Computed values

Formula & Functional & Remark & Work of separation [J/m²] \\
\hline
InNbO4(010) with a Ta3Al2C(100) overlayer & r2SCAN+rVV10 & this method failed a lab check: work of separation & 2.47 \\